First-principles data

1. Hf2Pd2Ni2ZnGa in No. 115, superlattice period 1 + 1: MACE-MPA-0 (machine-learned potential) enthalpy of formation -0.57 eV atom⁻¹
2. ZrPd3Zn2 in No. 123: r2SCAN enthalpy of formation -0.61 eV atom⁻¹
3. TaNb2WSe8 in No. 25: r²SCAN+D3(BJ)-ATM enthalpy of formation -0.87 eV atom⁻¹
4. La2Pt4CuAl3 in No. 115: r2SCAN enthalpy of formation -1.06 eV atom⁻¹